Simulation summary

1. thulium copper germanide (TmCuGe) (P6_3/mmc, hexagonal): r²SCAN + spin-orbit coupling (remark: The undoped crystal's own electrons and holes change the coefficient by 10 μV/K or more up to 10²¹ per cm³ at 300 K, up to 10²¹ at 600 K and up to 10²¹ at 900 K, and the second set's often at heavier doping and lower temperature too. Those values, of which some even have their sign reversed, hang on the overlap, and on giving electrons and holes the same relaxation time. r2SCAN can close a real gap. In the DFT code and without spin-orbit coupling, HSE06 gives these bands no gap) intrinsic σ/τ along the a axis at room temperature 230 ×10¹⁸ per Ω m s, intrinsic σ/τ along the a axis at 600 K 220 ×10¹⁸ per Ω m s, intrinsic σ/τ along the a axis at 900 K 220 ×10¹⁸ per Ω m s, intrinsic σ/τ along c at room temperature 78 ×10¹⁸ per Ω m s, intrinsic σ/τ along c at 600 K 84 ×10¹⁸ per Ω m s, intrinsic σ/τ along c at 900 K 96 ×10¹⁸ per Ω m s
2. BaSb2B4O12 (C2/c), electrons: r²SCAN + spin-orbit coupling maximum PF/τ at 600 K 9.6 ×10¹⁰ W/(m K² s), maximum PF/τ at 900 K 15 ×10¹⁰ W/(m K² s)
3. PdBrF (R-3m, rhombohedral): r²SCAN+rVV10 calculated band gap 0.89 eV
4. intermetallic Rh3IrIn4 (P4/mmm, tetragonal): r2SCAN second-order elastic constant C11 273 GPa, second-order elastic constant C12 109 GPa, second-order elastic constant C13 156 GPa, second-order elastic constant C33 219 GPa, second-order elastic constant C44 90.3 GPa, second-order elastic constant C66 80.4 GPa
5. Gd2Rh2Hg (P4/mbm), (110) surface: r²SCAN+rVV10 vacuum work function 3.69 eV
6. Pm-3m VIr3(111) on Fdd2 PtF4(010): r²SCAN+rVV10 minimum interfacial distance 1.74 angstrom, interface dipole barrier -3.43 eV
7. titanium nickel antimonide (TiNi5Sb) (P4/mmm, tetragonal): PBEsol softest optical mode frequency at q = 0 (negative if unstable) 117.5 cm⁻¹, phonon resistivity ρ_ph perpendicular to c at room temperature 56.64 μΩ-cm, phonon-induced electrical resistivity in the c direction at room temperature 88.94 μΩ-cm, e-ph coupling constant 0.366, electronic mean free path ℓ at room temperature 4.104 nm
8. lanthanum palladium arsenide (LaPd7As2) (I4/mmm, tetragonal): r2SCAN shear modulus μ 34.0 GPa, Young's modulus (Y) 93.9 GPa, Poisson's coefficient ν 0.38, D_calc 9.76 g/cc, bulk modulus (K) 133 GPa, A^U 0.18
9. ordered YSn0.5Ge0.5 (C2/m, monoclinic), 2 + 2 superlattice: LDA near-Fermi-level density of states (DOS, window half-width ≈ 0.4 eV) 0.540 states/eV per atom
10. intermetallic LaCu5 (F-43m, cubic): PET-OMat-S (machine-learned potential) mean atomic volume 15.5 Å3/atom
11. intermetallic WCu5 (Amm2, orthorhombic), -4.5% biaxial strain in the (100) plane: PET-OMat-S (machine-learned potential) mean atomic volume 12.0 Å3/atom
12. CuAuAl2Te4 (I-4): r²SCAN+rVV10 and r²SCAN (remark: signs depend on the cell's orientation) piezoelectric coefficient d14 -2.2 pC/N, piezoelectric coefficient d15 1.2 pC/N, piezoelectric coefficient d31 0.5 pC/N, piezoelectric coefficient d36 0.8 pC/N
13. AlB2-type erbium disilicide: vdW-DF2 ΔE_f -0.18 eV atom⁻¹
14. hexagonal yttrium manganate (P6_3cm, hexagonal), at 600 K: r²SCAN+U lattice thermal conductivity (κ_l) along [100] 4.4 W/(m·K), lattice thermal conductivity κ_l in the b direction 4.4 W/(m·K), κ_L along c 6.5 W/(m·K)
15. intermetallic CaCu4Sn2 (I4/mcm, tetragonal): r2SCAN shear modulus μ 33.0 GPa, Young's modulus (Y) 88.1 GPa, Poisson's coefficient ν 0.34, D_calc 7.08 g/cc, bulk modulus (K) 88.4 GPa, A^U 1.9
16. lead yttrium iodide (PbY2I2) (P-3m1, trigonal): r²SCAN + spin-orbit coupling r2SCAN E_g w/ SOC 0.00 eV